First-principles data

a calculation of effective masses (r2SCAN on HSE06's structure, without spin-orbit coupling) predicts that Cs4ZnSbCl3 in No. 31 has a larger of the average electron and hole effective masses in r2SCAN of 0.30 m0.